First-principles data

OPd2Y6 (space group P2_1/c, monoclinic)
functional: DFT-r2SCAN
ΔE_hull: 26 meV atom⁻¹
crystal binding energy relative to isolated atoms: 5.09 eV/atom
electronic density of states at the Fermi level N(EF): 0.84 per eV per atom
unrenormalised electronic heat capacity coefficient: 17.82 mJ/(mol K²)
mass per unit volume: 5.81 g/cm³